First-principles data

We ran r2SCAN on BIr2MgRh (P4/mmm) and found that its plasma frequency ωp is 4.58 eV, its root-mean-square Fermi velocity is 5.23 ×10⁵ m/s, its ρλ is 12.5 ×10⁻¹⁶ Ω m², its smallest principal plasma frequency is 4.53 eV, its largest intraband plasma frequency is 4.67 eV and its figure of merit ρλ along the optimal transport axis is 12.2 ×10⁻¹⁶ Ω m².

We ran r2SCAN on inverse perovskite OSnYb3 and found that its plasma frequency ωp is 1.07 eV, its root-mean-square Fermi velocity is 1.91 ×10⁵ m/s and its ρλ is 114 ×10⁻¹⁶ Ω m².

We ran r2SCAN on FeNiPt2 (P4/mmm) and found that its plasma frequency ωp is 6.14 eV, its root-mean-square Fermi velocity is 6.06 ×10⁵ m/s, its ρλ is 9.82 ×10⁻¹⁶ Ω m², its smallest principal plasma frequency is 6.11 eV, its largest intraband plasma frequency is 6.16 eV and its figure of merit ρλ along the optimal transport axis is 9.76 ×10⁻¹⁶ Ω m².

We ran r2SCAN on filled skutterudite As12PrRu4 and found that its plasma frequency ωp is 1.61 eV, its root-mean-square Fermi velocity is 1.94 ×10⁵ m/s and its ρλ is 42.2 ×10⁻¹⁶ Ω m².

We ran r2SCAN on Nb2Co3Ir3 (Pmmm) and found that its plasma frequency ωp is 3.37 eV, its root-mean-square Fermi velocity is 3.20 ×10⁵ m/s, its ρλ is 15.5 ×10⁻¹⁶ Ω m², its smallest principal plasma frequency is 2.86 eV, its largest intraband plasma frequency is 4.14 eV and its figure of merit ρλ along the optimal transport axis is 9.62 ×10⁻¹⁶ Ω m².

When BiInMg2 (P21/m) is calculated with r²SCAN+rVV10, the plasma frequency ωp is 3.86 eV, the root-mean-square Fermi velocity is 7.08 ×10⁵ m/s, the ρλ is 25.1 ×10⁻¹⁶ Ω m², the smallest principal plasma frequency is 3.42 eV, the largest intraband plasma frequency is 4.35 eV and the figure of merit ρλ along the optimal transport axis is 20.7 ×10⁻¹⁶ Ω m².

We ran r2SCAN on Al3Ta2Ti3 (Immm) and found that its plasma frequency ωp is 2.77 eV, its root-mean-square Fermi velocity is 2.68 ×10⁵ m/s, its ρλ is 18.8 ×10⁻¹⁶ Ω m², its smallest principal plasma frequency is 2.29 eV, its largest intraband plasma frequency is 3.47 eV and its figure of merit ρλ along the optimal transport axis is 12.4 ×10⁻¹⁶ Ω m².

We ran r2SCAN on LuNiGa (Pnma) and found that its plasma frequency ωp is 3.80 eV, its root-mean-square Fermi velocity is 4.11 ×10⁵ m/s, its ρλ is 14.8 ×10⁻¹⁶ Ω m², its smallest principal plasma frequency is 2.98 eV, its largest intraband plasma frequency is 4.41 eV and its figure of merit ρλ along the optimal transport axis is 11.2 ×10⁻¹⁶ Ω m².

We ran r2SCAN on AlMg2 (P-62m) and found that its plasma frequency ωp is 6.77 eV, its root-mean-square Fermi velocity is 9.78 ×10⁵ m/s, its ρλ is 11.3 ×10⁻¹⁶ Ω m², its smallest principal plasma frequency is 6.36 eV, its largest intraband plasma frequency is 7.52 eV and its figure of merit ρλ along the optimal transport axis is 9.25 ×10⁻¹⁶ Ω m².

We ran r2SCAN on Hf3Pt12Sc (P4/mmm) and found that its plasma frequency ωp is 2.97 eV, its root-mean-square Fermi velocity is 4.49 ×10⁵ m/s, its ρλ is 30.2 ×10⁻¹⁶ Ω m², its smallest principal plasma frequency is 2.82 eV, its largest intraband plasma frequency is 3.04 eV and its figure of merit ρλ along the optimal transport axis is 29.7 ×10⁻¹⁶ Ω m².

We ran r2SCAN on Ga5HfRh6 (Cmmm) and found that its plasma frequency ωp is 3.86 eV, its root-mean-square Fermi velocity is 5.54 ×10⁵ m/s, its ρλ is 18.9 ×10⁻¹⁶ Ω m², its smallest principal plasma frequency is 2.92 eV, its largest intraband plasma frequency is 5.04 eV and its figure of merit ρλ along the optimal transport axis is 10.7 ×10⁻¹⁶ Ω m².

We ran r2SCAN on Au2IrLa6Ru (P21/c) and found that its plasma frequency ωp is 1.80 eV, its root-mean-square Fermi velocity is 2.14 ×10⁵ m/s, its ρλ is 34.9 ×10⁻¹⁶ Ω m², its smallest principal plasma frequency is 1.76 eV, its largest intraband plasma frequency is 1.84 eV and its figure of merit ρλ along the optimal transport axis is 33.3 ×10⁻¹⁶ Ω m².

We ran r2SCAN on A15 BiNb3 and found that its plasma frequency ωp is 2.01 eV, its root-mean-square Fermi velocity is 2.99 ×10⁵ m/s and its ρλ is 39.0 ×10⁻¹⁶ Ω m².

When MnNbTi (I4mm) is calculated with r2SCAN, the plasma frequency ωp is 4.78 eV, the root-mean-square Fermi velocity is 3.56 ×10⁵ m/s, the ρλ is 8.68 ×10⁻¹⁶ Ω m², the smallest principal plasma frequency is 3.91 eV, the largest intraband plasma frequency is 5.16 eV and the figure of merit ρλ along the optimal transport axis is 7.58 ×10⁻¹⁶ Ω m².

We ran r2SCAN on Au5Si (Cm) and found that its plasma frequency ωp is 5.23 eV, its root-mean-square Fermi velocity is 8.58 ×10⁵ m/s, its ρλ is 16.3 ×10⁻¹⁶ Ω m², its smallest principal plasma frequency is 4.91 eV, its largest intraband plasma frequency is 5.62 eV and its figure of merit ρλ along the optimal transport axis is 13.4 ×10⁻¹⁶ Ω m².

We ran r2SCAN on CoFe3 (P4/mmm) and found that its plasma frequency ωp is 6.42 eV, its root-mean-square Fermi velocity is 7.68 ×10⁵ m/s, its ρλ is 10.5 ×10⁻¹⁶ Ω m², its smallest principal plasma frequency is 6.34 eV, its largest intraband plasma frequency is 6.56 eV and its figure of merit ρλ along the optimal transport axis is 9.65 ×10⁻¹⁶ Ω m².